First-principles data

According to DFT-PBEsol, silver(II) oxide (P42/mmc) has a phonon-limited electrical resistivity at 300 K in the lowest-resistivity direction of 56.16 uOhm cm, a maximum-to-minimum directional resistivity ratio of 1.69 and a resistivity of a square wire of width 8 nm at 300 K of 64.9 uOhm cm.

According to r²SCAN+D3(BJ), BAlN2 (Pmc21) has an average electron effective mass of 0.68 m0.